Computed values

crystal  space group  case  method  work function [eV]
Mg3Pd4Ga  I4/mmm  (001) surface, ending in 2 Pd over MgGa  r2SCAN  4.7
(1 1 0)-oriented intermetallic W$_{2}$Ga$_{5}$ surface  P4/mbm, no. 127  2 Ga (out of WGa$_{2}$) termination above W (out of WGa$_{2}$) and 2 Ga  r2SCAN  4.5
CaIn  I4/mmm  (001) surface, ending in Ca over 4 In  r2SCAN  2.7
Cr$_{4}$ZrN$_{5}$ (chromium zirconium nitride)  I4/m, no. 87  (1 1 2)-oriented surface  r2SCAN  3.7